Computed values

[PBEsol, quasi-harmonic to first order, at constant pressure, with the electrons' part, if any] CuZn3 (Pnma, no. 62): heat capacity at constant pressure at 300 K by PBEsol = 100.4 J/(mol K)
[PBEsol, quasi-harmonic to first order, at constant pressure, with the electrons' part, if any] NaTlSe2 (I4/mcm, no. 140): heat capacity at constant pressure at 300 K by PBEsol = 102.8 J/(mol K)
[DFT (PBEsol)] D022 TiAl3: lowest optical phonon at the zone centre (negative if imaginary) = 202.5 cm⁻¹, mean linear thermal expansion coefficient at 300 K = 10.67 10⁻⁶/K, thermal expansion coefficient across the c axis at 300 K = 10.76 10⁻⁶/K, thermal expansion coefficient along the c axis at 300 K = 10.49 10⁻⁶/K, mean Grüneisen parameter at 300 K = 1.509, heat capacity at constant pressure at 300 K = 89.92 J/(mol K) [observed: linear thermal expansion coefficient = 14 10⁻⁶/K, linear thermal expansion coefficient = 13.5 10⁻⁶/K, heat capacity = 98.38 J/(mol K) (298 K)]
[a learned potential, harmonic, on a structure that the potential relaxed and DFT didn't] CaAl2O4 (P2_1/c, no. 14): ratio of the lowest phonon gap's upper edge to its lower (1 if there is no gap) by a learned potential = 1.04, zero-point energy by a learned potential = 82.7 meV per atom, vibrational entropy at 298 K by a learned potential = 112.7 J/(mol K) [observed: standard entropy = 114 J/(mol K) (298 K)]